Computed values

With DFT-r2SCAN, we obtain for YLuIn2O6 (P-3m1, No. 164) a unit-cell volume (Z = 1) of 140.0 Å³.
With TM, we obtain for lithium peroxide (P42/mnm, No. 136) a unit-cell volume of 76.64 Å³, a number of atoms in the cell of 8 and a volume per atom of 9.580 Å³.
With HISS, we obtain for Y2Ag3 (I4/mmm) a unit-cell volume of 227.8 Å³ and a number of formula units Z of 2.
With DFT-r2SCAN, we obtain for NiPt (R-3m) a unit-cell volume (hexagonal axes, 6 atoms) of 80.34 Å³ and a volume per atom of 13.39 Å³.
Calculations on B2 AlRu (Pm-3m, No. 221) with DFT-PBE yield a unit-cell volume of 27.18 Å³, a number of atoms in the cell of 2 and a volume per atom of 13.59 Å³.
Calculations on Tm2HgSe4 (Fd-3m, No. 227) with r2SCAN+rVV10 yield a unit-cell volume (56 atoms) of 1547 Å³.
Calculations on KLaTc2O6 (Cmmm) with DFT-HSE06 yield a unit-cell volume of 492.4 Å³ and a number of atoms in the cell of 40.
Calculations on Na2CdUBr8 (P2/m, No. 10) with r2SCAN+U yield a unit-cell volume (Z = 1) of 390.5 Å³ and a volume per atom of 32.54 Å³.
With r2SCAN+rVV10, we obtain for Ca3La2Sb4 (P-3m1) a unit-cell volume (18 atoms) of 662.4 Å³.
Calculations on KScTi2O6 (Imm2) with r2SCAN-L yield a unit-cell volume (Z = 2) of 223.7 Å³.
With r2SCAN+rVV10, we obtain for Sn2H3CPO3Cl2 (P-1) a unit-cell volume (24 atoms) of 381.1 Å³.
Calculations on Mg3Cr2O8 (C2221, No. 20) with r2SCAN+U yield a unit-cell volume (Z = 4) of 565.2 Å³ and a volume per atom of 10.87 Å³.
With DFT-r2SCAN, we obtain for LaInTe2 (R3m, No. 160) a unit-cell volume (hexagonal axes, Z = 3) of 458.2 Å³.
With DFT-r2SCAN, we obtain for Fe7Ga (I4/mmm, No. 139) a unit-cell volume (16 atoms) of 190.0 Å³.
With DFT-r2SCAN, we obtain for CuIrO2 (P63/mmc) a unit-cell volume of 97.76 Å³ and a number of formula units Z of 2.
With r2SCAN+rVV10, we obtain for KZnSn (P63/mmc, No. 194) a unit-cell volume of 189.6 Å³ and a number of atoms in the cell of 6.
With DFT-PBEsol, we obtain for BaV2PdO8 (P-3, No. 147) a unit-cell volume of 168.1 Å³ and a number of atoms in the cell of 12.
Calculations on AgMgCr2O8 (C2/m, No. 12) with DFT-r2SCAN yield a unit-cell volume of 311.0 Å³ and a number of atoms in the cell of 24.
With RPBE, we obtain for wittichenite (BiCu3S3) a unit-cell volume (Z = 4) of 600.6 Å³.
With DFT-r2SCAN, we obtain for Sr2Fe2As3P (Pm, No. 6) a unit-cell volume of 172.9 Å³ and a number of formula units Z of 1.
With DFT-PBE, we obtain for YbSO4 (P6422, No. 181) a unit-cell volume (18 atoms) of 283.7 Å³.
With rev-vdW-DF2, we obtain for titanium dibromide (Cm, No. 8) (remark: doubtful: it relaxed to a cell whose proportions differ from the given one's by over 8%) a unit-cell volume (Z = 2) of 135.5 Å³.
With r2SCAN+U, we obtain for Rb2NaNpBr6 (P21/c, No. 14) a unit-cell volume (20 atoms) of 724.6 Å³.
Calculations on Co3Ni4 (Immm, No. 71) with DFT-r2SCAN yield a unit-cell volume of 148.5 Å³ and a number of atoms in the cell of 14.